## rubidium gadolinium copper selenide RbGd2CuSe4 (Cmcm)
HSE06 results
high-frequency relative permittivity: 6.14
real part of the refractive index: 2.48
birefringence: 0.173
sub-gap reflectivity R: 0.181
electronic dipole polarizability: 31.9 Å³ per formula unit

## silver rhodium fluoride AgRhF6 (P-1)
r²SCAN results
calculated energy band gap: 0.11 eV

## Cu2U3O8(CO3)2(OH)2·4H2O (P-1)
r²SCAN+rVV10 results
stiffness matrix element C45: 12.3 GPa
stiffness matrix element C46: 5.3 GPa
stiffness matrix element C56: 14.1 GPa

## TiMo3S6Te2 (P3m1)
rVV10 results
min. optical phonon freq. at Γ (imag. as negative): 15.96 cm-1